formula	case	theory	mean electron effective mass [electron masses]
beta-SrCN2	+0.8% (0001) biaxial strain	LDA	0.55